Calculated properties

According to r2SCAN meta-GGA, AmCs2F4O2 [C2/m] has an E_above_hull of 0.0 meV per atom, an energy of cohesion of 4.29 eV atom⁻¹, a calculated density of 5.65 g/cm^3 and a formation energy per atom including spin-orbit coupling of -2.939 eV atom⁻¹.
According to r²SCAN+rVV10, gamma-In2Se3 [P61] has an E_above_hull of 0.0 meV per atom, an energy of cohesion of 3.35 eV atom⁻¹ and a calculated density of 5.37 g/cm^3. Measurements on In2Se3 (phase not stated) find a cohesive energy of 3.05 eV per atom (heats of formation). Measurements on In2Se3 (α) find a density of 5.77 g/cm³ (X-ray density).
At the r2SCAN meta-GGA level, Cu4MoO16W3 [P1] shows an E_above_hull of 4 meV per atom, an energy of cohesion of 5.53 eV atom⁻¹, a calculated density of 7.20 g/cm^3 and a formation energy per atom including spin-orbit coupling of -1.751 eV atom⁻¹.
According to r2SCAN meta-GGA, Ba2KO6Re [P2_1/c] has an E_above_hull of 0.0 meV per atom, an energy of cohesion of 5.43 eV atom⁻¹, a calculated density of 6.07 g/cm^3 and a formation energy per atom including spin-orbit coupling of -2.468 eV atom⁻¹.